Computed values

Q: What does r2SCAN with HSE06 band edges give for Ge on Dy's site in Dy3AgGeS7 (P63) (remark: further charges may be stable)?
A: The unpaired electrons outside 4f shells (charge 0) is 1 and the unpaired electrons outside 4f shells (charge -1) is 0.00.

Task: estimate the r2SCAN+U result for Li4MnO4 (P-1).
Answer: formation energy -2.03 eV/atom

Task: estimate the r2SCAN with spin–orbit coupling result for RbCdB3O6 (C2/c).
Answer: valence spin splitting 0.00 meV, valence spin splitting coefficient α 0.00 eV Å, conduction spin splitting 0.00 meV and conduction spin splitting coefficient α 0.00 eV Å

Q: What does r2SCAN give for KCuTe (Cmcm)?
A: The density is 3.062 g/cm³, the mean distance to the nearest neighbour is 2.782 Å, the lattice constant a is 6.919 Å, the lattice constant b is 13.39 Å, the lattice constant c is 5.390 Å and the mean distance from the Te site to its 2 nearest neighbours is 2.443 Å.

Q: What does PET-OMAD-S+D3(BJ) (machine-learned potential) give for a neutral Cd interstitial in Cd3ZnS3Se (Amm2) (32-atom cell, from the pure elements)?
A: The formation energy is 2.20 eV.

Task: estimate the r2SCAN+U result for Ca5MnO6 (C2/m).
Answer: formation energy -3.06 eV/atom

Q: What does r2SCAN give for MgPd6Al8 (R-3)?
A: The shear modulus is 65.9 GPa, the Young's modulus is 169 GPa, the Poisson ratio is 0.29, the density is 6.03 g/cm³, the hydrostatic bulk modulus is 132 GPa and the universal anisotropy index is 0.11.

Q: What does DD-PBE0+SOC give for BeCdSi2P4 (I-4)?
A: The calculated smallest direct gap is 1.954 eV.

Task: estimate the HSE06 result for Fr5CuO2Se (P4/mmm).
Answer: calculated band gap 1.51 eV

Task: estimate the r2SCAN result for BiGeF7 (P2_1) (at 300 K).
Answer: lattice thermal conductivity (a) 1.1 W/(m K), lattice thermal conductivity (b) 1.2 W/(m K) and lattice thermal conductivity (c) 1.1 W/(m K)

Q: What does HSE06 give for Na2FeNiAs2 (P-4m2)?
A: The calculated band gap is 0.06 eV.

Task: estimate the r2SCAN result for BaCrTeO6 (C2).
Answer: energy above hull 30 meV/atom, cohesive energy 4.81 eV/atom, density 5.16 g/cm³ and formation energy with spin-orbit coupling -2.045 eV/atom

Task: estimate the r2SCAN result for Li2AuGe (F-43m).
Answer: absorption of a small sphere in water (400 to 700 nm) 34 μm²/μm³ and absorption of a small sphere in water (700 to 1350 nm) 3.3 μm²/μm³

Q: What does HSE06 give for the (010) surface of BaPd2S4 (P21/m) (ending in half a plane of PdS2 over BaPdS2, from the bulk band edges)?
A: The surface electron affinity is 4.49 eV.

Q: What does r2SCAN give for K(IF5)2(HF2) (I4/mcm) (remark: has imaginary modes)?
A: The electronic permittivity is 2.12, the refractive index is 1.46, the birefringence is 0.043, the reflectance below the gap is 0.035, the electronic polarisability is 16.6 Å³ per formula unit and the highest polar longitudinal frequency is 1414 cm-1.

Q: What does r2SCAN give for Na2(UO2)3(P2O7)2 (P-1)?
A: The calculated least direct gap is 2.39 eV and the calculated band gap with spin-orbit coupling is 2.16 eV.